DFT results

Within r2SCAN with HSE06 band edges, V$_{S}$ in Ag$_2$CdSiSe$_2$S$_2$ [C2, monoclinic] (in the growth that favours it most) is found to have an energy of formation for net charge +2 with the electron chemical potential at the VBM of 0.99 eV, an energy of formation for net charge +1 with the electron chemical potential at the VBM of 1.92 eV, an energy of formation for net charge 0 with the electron chemical potential at the VBM of 1.63 eV, an energy of formation for net charge -1 with the electron chemical potential at the VBM of 3.14 eV and an energy of formation for net charge -2 with the electron chemical potential at the VBM of 5.00 eV.

LiBF$_4$ [P3$_1$21, trigonal] was studied in r2SCAN shifted to the HSE06 gap, where its direct absorption onset at α = 1 μm⁻¹ equals 11.45 eV, its theoretical onset–gap separation (E$_{onset}$ − E$_{gap}$) equals 0.59 eV, its direct absorption onset at α = 10 μm⁻¹ equals 11.85 eV, its absorption coefficient at 589 nm from direct transitions equals 0.00 per μm and its η$_{max}$ of an ideal 0.5 μm thick solar cell (direct transitions only) equals 0.0 %.

N$_{i}$ in Y$_2$(CN$_2$)$_3$ [C2/m, monoclinic] was studied in r2SCAN with HSE06 band edges (remark: further charges may be stable), where its E(2+/+) - E$_{VBM}$ equals 0.27 eV, its E$_{CBM}$ - E(2+/+) equals 3.30 eV, its E(+/0) - E$_{VBM}$ equals 1.20 eV, its E$_{CBM}$ - E(+/0) equals 2.37 eV, its E(0/-) - E$_{VBM}$ equals 2.01 eV and its E$_{CBM}$ - E(0/-) equals 1.56 eV.

Within DFT (r2SCAN), Cu$_6$MgO$_8$ [Fm$\bar{3}$m, cubic] is found to have a formation energy per atom of -1.00 eV/atom.

YbPd2As2 [I4/mmm] was studied in DFT (r2SCAN), where its bandwidth of hyperbolic dispersion equals 0.00 eV and its average interband dielectric loss factor ε″ over the 800–2500 nm band equals 26.

Within hybrid DFT (HSE06), Zr2TiAg [P4/mmm] is found to have an elastic stiffness coefficient c$_{13}$ of 84.09 GPa, an elastic stiffness coefficient c$_{33}$ of 152.8 GPa, an elastic stiffness coefficient c$_{44}$ of 70.00 GPa, a polycrystalline Poisson's ratio ν (Hill average) of 0.276, a longitudinal sound speed in the polycrystalline material of 5.075 km s⁻¹ and a speed of sound (shear waves, polycrystal) of 2.823 km s⁻¹.

Cs2PSe5 [P-1] was studied in r2SCAN+rVV10, where its electron effective mass along a direction 17° from [100] equals 0.61 m0, its m$_e$* at 13° from [01$\bar{1}$] equals 1.7 m0 and its m$_e$* at 19° from [1$\bar{1}$$\bar{1}$] equals 9.0 m0.

Mn$_5$O$_8$ [C2/m, monoclinic] was studied in r2SCAN+U, where its net magnetization equals 0.00 μB/atom.

Holes in Al$_6$Ge$_5$ [R$\bar{3}$c, rhombohedral] was studied in HSE06 with spin–orbit coupling, where its maximum S²σ/τ at 300 K equals 18 ×10¹⁰ W/(m K² s), its maximum S²σ/τ at 600 K equals 56 ×10¹⁰ W/(m K² s) and its maximum S²σ/τ at 900 K equals 95 ×10¹⁰ W/(m K² s).

Within r2SCAN shifted to the HSE06 gap, RbNaAuH$_3$ [P6$_3$/mmc, hexagonal] is found to have a long-wavelength index of refraction of 1.95, an electronic contribution to the dielectric constant of 3.79, a 589 nm refractive index of 2.05, a Δn (long-wavelength limit) of 0.170, an optical birefringence at 589 nm of 0.226 and an Abbe number of 11.

Within hybrid DFT (HSE06), a (001)-oriented surface of β-K2SO4-type Rb$_2$CoCl$_4$ (outermost layer Rb, subsurface 2 Cl, from the bulk band edges) is found to have a surface electron affinity of 2.07 eV.

Within DFT (r2SCAN), Ti$_4$ZnBi$_2$ [I4/mcm, tetragonal] is found to have a mass density of 7.92 g/cm3, a decomposition energy (negative if stable) of -10 meV/atom, a cohesive energy per atom of 3.81 eV/atom and a total DOS at the Fermi energy of 0.62 per eV per atom.

MnC₆O₂N₆H₈ [C2/m] was studied in hybrid DFT (HSE06), where its theoretical smallest direct gap equals 5.15 eV.

Within DFT (r2SCAN), FrNa$_2$Cu$_3$P$_2$ [R$\bar{3}$m, rhombohedral] is found to have an in-plane (ab) electron effective mass of 0.16 m0 and a conduction-band effective mass along c of 0.68 m0.

Within HISS, LaCeTiAlO6 [R3] is found to have a cell volume per atom of 11.5 Å3/atom.

Within hybrid DFT (HSE06), CdSbSe$_2$Cl [C2/m, monoclinic] (on the lattice of CdSbS2Cl) is found to have a Debye characteristic temperature from elastic data of 210.2 K.

A Ba monovacancy (V_Ba) in BaZnTe₂O₇ [Ama2, No. 40] (defect formation energy minimized over growth conditions) was studied in r2SCAN with HSE06 band edges (remark: further charges may be stable), where its energy of formation for net charge +1 with the electron chemical potential at the VBM equals 5.98 eV, its energy of formation for net charge 0 with the electron chemical potential at the VBM equals 5.75 eV and its energy of formation for net charge -2 with the electron chemical potential at the VBM equals 6.67 eV.

LiSrCeS$_3$ [Pnma, orthorhombic] was studied in DFT (r2SCAN), where its m$_e$* along a equals 3.3 m0, its conduction-band effective mass along c equals 3.4 m0 and its electron effective mass along b equals 3.6 m0.

Within DFT (r2SCAN), CaSc$_2$Pd$_4$Ga [R$\bar{3}$m, rhombohedral] is found to have a real part of the dielectric constant at a wavelength of 633 nm of -2.3 and an imaginary part of the dielectric constant at a wavelength of 633 nm of 7.8.

A neutral Si-on-Cu antisite (next to 2 Cu and 1 Si) in Ca3Cu4Si2 [C2/m] (27-atom cell) was studied in DFT-PBEsol, where its N(E) within ~0.4 eV of E$_F$ equals 0.435 states/eV per atom.

Within DFT (r2SCAN), MgHf$_5$Co$_6$ [Immm, orthorhombic] is found to have a D(E$_F$) of 0.32 per eV per atom.

Within DFT (r2SCAN), a (101)-oriented surface of orthorhombic Co$_2$P (outermost layer CoP, subsurface Co) is found to have a mean of the two principal surface stresses (tension positive) of 0.8 N/m.

MnIr2Pt [P4/mmm] was studied in DFT (r2SCAN), where its EFG asymmetry parameter η at the Mn site equals 0.99, its magnitude of e²qQ/h at the Mn site equals 9.93 MHz and its highest nuclear quadrupole resonance frequency of manganese equals 2.63 MHz.

amorphous Al$_{0.6}$Ba$_{0.4}$O$_{1.3}$ was studied in r2SCAN+rVV10 (remark: a learned potential made the glass), where its minimum thermal conductivity κ$_{min}$ at 300 K from the Cahill model equals 0.77 W/(m·K), its high-temperature amorphous limit of thermal conductivity (Cahill–Pohl) equals 0.84 W/(m·K), its longitudinal sound speed c$_L$ equals 4.72 km s⁻¹ and its transverse sound velocity equals 2.41 km s⁻¹.